Task: estimate the r2SCAN+rVV10 result for monoclinic CsHIF [Cm].
Answer: average QTAIM charge of Cs 0.86 e, average QTAIM charge of H 0.67 e, average QTAIM charge of I -0.74 e and average QTAIM charge of F -0.79 e

Q: What does r2SCAN give for orthorhombic Ti₃Cr₂Ga₆ [Pmmn]?
A: The average QTAIM charge of Ti is 1.23 e, the average QTAIM charge of Cr is 0.31 e and the average QTAIM charge of Ga is -0.72 e.

Q: What does r2SCAN give for orthorhombic SrIrAl₄ [Cmcm]?
A: The average QTAIM charge of Sr is 1.26 e, the average QTAIM charge of Ir is -4.42 e and the average QTAIM charge of Al is 0.79 e.

Q: What does r2SCAN+rVV10 give for K2LiCdCl5 [Cmc21]?
A: The average QTAIM charge of K is 0.86 e, the average QTAIM charge of Li is 0.90 e, the average QTAIM charge of Cd is 1.21 e and the average QTAIM charge of Cl is -0.77 e.

Q: What does r2SCAN give for Rh4GeAs3 [Pm]?
A: The average QTAIM charge of Rh is -0.18 e, the average QTAIM charge of Ge is 0.45 e and the average QTAIM charge of As is 0.09 e.

Task: estimate the r2SCAN+rVV10 result for rhombohedral KBa₃US₆ [R3̄c].
Answer: average QTAIM charge of K 0.79 e, average QTAIM charge of Ba 1.50 e, average QTAIM charge of U 2.13 e and average QTAIM charge of S -1.24 e

Task: estimate the r2SCAN+U result for orthorhombic TmFeO₃.
Answer: average QTAIM charge of Tm 2.20 e, average QTAIM charge of Fe 1.89 e and average QTAIM charge of O -1.37 e

Q: What does r2SCAN give for tetragonal TiNbPdZn [P4mm]?
A: The average QTAIM charge of Ti is 1.05 e, the average QTAIM charge of Nb is -0.12 e, the average QTAIM charge of Pd is -0.87 e and the average QTAIM charge of Zn is -0.07 e.

Q: What does r2SCAN give for Mg16Al12Ge [Cm]?
A: The average QTAIM charge of Mg is 1.39 e, the average QTAIM charge of Al is -1.67 e and the average QTAIM charge of Ge is -2.16 e.

Task: estimate the r2SCAN result for AgIn2S4 [Fd-3m].
Answer: average QTAIM charge of Ag 0.54 e, average QTAIM charge of In 1.43 e and average QTAIM charge of S -0.85 e

Q: What does r2SCAN give for monoclinic Mg₂Au₄Zn [C2/m]?
A: The average QTAIM charge of Mg is 1.62 e, the average QTAIM charge of Au is -0.94 e and the average QTAIM charge of Zn is 0.51 e.

Task: estimate the r2SCAN result for BaCo2GeAs [I4mm].
Answer: average QTAIM charge of Ba 1.29 e, average QTAIM charge of Co 0.00 e, average QTAIM charge of Ge -0.51 e and average QTAIM charge of As -0.78 e